Simulation summary

When ZnCeAsO in No. 129 is calculated with r²SCAN, the spin polarisation of current is 54 %. When Na₅Cu₃P₄O₁₆ in No. 2 is calculated with r²SCAN, the spin polarisation of current is -100 %. We ran r²SCAN on TiBeKS₃ in No. 63 and found that its spin polarisation of current is 100 %. When Ce₃Na₅O₈ in No. 166 is calculated with r2SCAN+U, the spin polarisation of current is 100 %.